DFT results

formula & symmetry & method & result \\
\hline
YIr2Ga2 & I4/mmm & DFT (r2SCAN) & DOS(EF) (with SOC) 0.60 per eV per atom \\
La3IrGa3Ge2 & P-62m & DFT (r2SCAN) & DOS(EF) (with SOC) 0.29 per eV per atom \\
MgRu4Sb12 & Im-3 & DFT (r2SCAN) & DOS(EF) (with SOC) 0.74 per eV per atom \\
Cu2GaTe2Se & Cc & r2SCAN+rVV10 & DOS(EF) (with SOC) 0.39 per eV per atom \\
Rh5Pt3 & Cmmm & DFT (r2SCAN) & DOS(EF) (with SOC) 1.51 per eV per atom; cohesive energy including spin-orbit coupling 5.24 eV per atom \\
SrIrSn2 & P21/m & DFT (r2SCAN) & DOS(EF) (with SOC) 0.50 per eV per atom \\
Sc3ZrPt12 & P4/mmm & DFT (r2SCAN) & DOS(EF) (with SOC) 0.62 per eV per atom; cohesive energy including spin-orbit coupling 6.05 eV per atom \\
ScPd6Sb2 & C2/m & DFT (r2SCAN) & DOS(EF) (with SOC) 0.41 per eV per atom \\
La2Re3B7 & Pcca & DFT (r2SCAN) & DOS(EF) (with SOC) 0.24 per eV per atom \\
Ta4Pd3Se16 & C2/m & r2SCAN+rVV10 & DOS(EF) (with SOC) 0.23 per eV per atom \\
La6RhBi2 & P-62m & r2SCAN+rVV10 & DOS(EF) (with SOC) 0.82 per eV per atom \\
VPt9Zn2 & P4/mmm & DFT (r2SCAN) & DOS(EF) (with SOC) 0.83 per eV per atom; cohesive energy including spin-orbit coupling 4.92 eV per atom \\
Ca5AgAu2 & I4/mcm & DFT (r2SCAN) & DOS(EF) (with SOC) 0.60 per eV per atom \\
WRh2Pt4 & C2/m & DFT (r2SCAN) & DOS(EF) (with SOC) 0.71 per eV per atom; cohesive energy including spin-orbit coupling 5.74 eV per atom \\
MnRhAu2 & P4/mmm & DFT (r2SCAN) & DOS(EF) (with SOC) 0.55 per eV per atom \\
ZrTaNb6 & Amm2 & DFT (r2SCAN) & DOS(EF) (with SOC) 1.48 per eV per atom; cohesive energy including spin-orbit coupling 6.35 eV per atom \\